Calculated properties

Calculations on the (21-30) surface of Ti2Mn3Al (space group P63/mmc) (no spin) with GGA-PBEsol yield an electron work function of 4.02 eV. Calculations on the (310) surface of Ta3Al (space group Pm-3n) with r²SCAN yield an electron work function of 4.19 eV. With r²SCAN, we obtain for a (0001)-oriented surface of TbPtIn (space group P-62m, hexagonal) (Pt₂In₃ termination above Tb₃Pt) an electron work function of 4.09 eV. With r²SCAN, we obtain for a (10-1)-oriented surface of MnRhSb₆ (space group C2/m, monoclinic) an electron work function of 4.61 eV. With r²SCAN, we obtain for the (11-20) surface of Chevrel-phase YMo6S8 (space group R-3) (ending in half a plane of S over half a plane of S and Mo) an electron work function of 5.23 eV. With r²SCAN, we obtain for a (110)-oriented surface of Zr₄MnSi (space group P4/mcc, tetragonal) an electron work function of 3.24 eV. With r2SCAN+SOC, we obtain for a (100)-oriented surface of RhCuSe₄ (space group P2/m, monoclinic) (film 14.4 angstroms in thickness) an electron work function of 5.93 eV. Calculations on a (110)-oriented surface of Ca₂Au₂Pb (space group P4/mbm, tetragonal) (Ca termination above Au) with r²SCAN yield an electron work function of 3.09 eV.